compound  symmetry  method  density of states at the Fermi level [per eV per atom]
Y₂CoCuAl₄ intermetallic  Amm2  DFT (r2SCAN)  0.41